Calculated properties

LiTaO3 in Pnma was studied in an optimally tuned hybrid (PBE-based), where its tuned fraction of short-range exact exchange equals 25.3 % and its second central moment of the Wannier function used in the tuning procedure equals 1.05 Å².